First-principles data

Q: What does r2SCAN give for LuCuZnAs2 (Pnma)?
A: The net magnetic moment is 0.00 μB/formula unit.

Q: What does r2SCAN give for YUS2 (R-3m)?
A: The net magnetic moment is 2.97 μB/formula unit.

Task: estimate the LDA result for NdIr3B2 (P6/mmm) (remark: other calculations of this phase find no net moment).
Answer: net magnetic moment 3.3 μB/formula unit

Q: What does r2SCAN give for YWB4 (Pbam)?
A: The net magnetic moment is 0.00 μB/formula unit.

Q: What does r2SCAN give for CaY5P2S4 (P-3m1)?
A: The net magnetic moment is 0.00 μB/formula unit.

Task: estimate the r2SCAN result for ThNiP (P213).
Answer: net magnetic moment 0.00 μB/formula unit

Q: What does r2SCAN give for V12AuSi3 (Pmmm)?
A: The net magnetic moment is 0.00 μB/formula unit.

Task: estimate the r2SCAN result for W25Re3GeAs (P4mm).
Answer: net magnetic moment 0.00 μB/formula unit

Task: estimate the HSE06 result for XA-type Fe2CoSi (remark: doubtful: the run may have ended in a false, metastable or unconverged electronic or spin state).
Answer: net magnetic moment 6.04 μB/formula unit

Q: What does r2SCAN+U give for Pb7Mn2O11 (R3)?
A: The net magnetic moment is 0.00 μB/formula unit.

Task: estimate the HSE06 result for Co2Al2Cu3 (I4mm) (remark: another spin order may be lower).
Answer: net magnetic moment 2.79 μB/formula unit

Q: What does r2SCAN give for Pd4Se (Cmcm)?
A: The net magnetic moment is 0.00 μB/formula unit.

Task: estimate the PBEsol+SOC result for UNi2Si2 (P4/nmm) (remark: not the ground state; doubtful).
Answer: net magnetic moment 1.17 μB/formula unit

Q: What does r2SCAN+U give for CuZnFe4O8 (R3m)?
A: The net magnetic moment is 11.00 μB/formula unit.

Task: estimate the revTPSS result for Cu2RuBr5 (Cm) (remark: the magnetic order is undecided).
Answer: net magnetic moment 0.75 μB/formula unit

Q: What does HSE06 give for HoOF (R-3m) (remark: other calculations of this phase find no net moment)?
A: The net magnetic moment is 4.00 μB/formula unit.

Q: What does HSE06 give for Zn2SnGeN4 (Pc)?
A: The net magnetic moment is 0.00 μB/formula unit.

Q: What does r2SCAN give for FePt2Zn (P4/mmm)?
A: The net magnetic moment is 3.82 μB/formula unit.

Q: What does r2SCAN+U give for Nb6V3O11 (P-3m1)?
A: The net magnetic moment is 0.00 μB/formula unit.

Task: estimate the r2SCAN result for LuFe4P2 (P42/mnm).
Answer: net magnetic moment 10.18 μB/formula unit

Q: What does r2SCAN give for LuTi2O5Br (Cm)?
A: The net magnetic moment is 0.00 μB/formula unit.

Task: estimate the r2SCAN result for B2CS (Pmc21).
Answer: net magnetic moment 0.00 μB/formula unit

Task: estimate the r2SCAN+rVV10 result for HfTeSe (P3m1).
Answer: net magnetic moment 0.00 μB/formula unit

Task: estimate the r2SCAN result for Sr8TiSn3O16 (Immm).
Answer: net magnetic moment 0.00 μB/formula unit

Task: estimate the r2SCAN+U result for UV2O6 (P-1).
Answer: net magnetic moment 4.00 μB/formula unit

Q: What does r2SCAN+rVV10 give for BaSr3(O2)4 (Cmmm)?
A: The net magnetic moment is 0.00 μB/formula unit.

Task: estimate the r2SCAN result for MnBe3 (Pmmn).
Answer: net magnetic moment 0.00 μB/formula unit

Task: estimate the LDA result for AuInCr4S8 (F-43m).
Answer: net magnetic moment 11.87 μB/formula unit

Q: What does r2SCAN give for RuCoCu (P-3m1) (remark: another spin order may be lower)?
A: The net magnetic moment is 2.42 μB/formula unit.

Q: What does HSEsol give for spinel ZnSc2Se4?
A: The net magnetic moment is 0.00 μB/formula unit.

Q: What does PBEsol give for Co2FeAl (Fm-3m)?
A: The net magnetic moment is 4.93 μB/formula unit.

Task: estimate the r2SCAN result for SrCa4O5 (I4/m).
Answer: net magnetic moment 0.00 μB/formula unit